Simulation summary

Task: estimate the r²SCAN+rVV10 result for TlHfSe2F (P2_1/m, #11).
Answer: effective mass of electrons 0.71 m₀

Task: estimate the r²SCAN+rVV10 result for the Pd (100) (Fm-3m)/Y3Al5O12 (100) (Ia-3d) interface (remark: this method failed a lab check: work of separation).
Answer: work of separation per unit area 1.35 J m⁻²

Q: What does DFT-r2SCAN give for the Dy2ZrS5(001) surface (Pnma, #62) (terminated by S over 3 S)?
A: The surface energy σ is 0.6 J m⁻².

Task: estimate the DFT-r2SCAN result for the (01-12) surface of Ni2In2Ge (P-3m1) (no spin).
Answer: surface energy σ 0.7 J m⁻²

Task: estimate the a fit to the RPA's screening (on r²SCAN's bands) result for SrGa2As2 (P2/m).
Answer: screening parameter μ 1.19 Å⁻¹

Q: What does DFT-r2SCAN give for LaHfGe3 (P6_3/mmc, #194) (remark: metallic, and in good metals electrons carry most of the heat)?
A: The bulk-to-shear modulus ratio is 1.55, the compressional wave velocity is 4.70 km/s, the vt is 2.77 km/s, the average speed of sound is 3.07 km/s, the Debye temperature is 326 K and the κph,min is 0.73 W/(m·K).

Task: estimate the HSE12s result for ZrAuGe2 (P4/nmm) (on the lattice of ZrCuGe2) (remark: doubtful: the k-mesh, or the interpolation on it, may be too coarse).
Answer: N(E) within ~0.2 eV of EF 0.386 states/eV per atom

Task: estimate the DFT-r2SCAN result for LiPt (R-3m).
Answer: net magnetization 0.0 μ_B/atom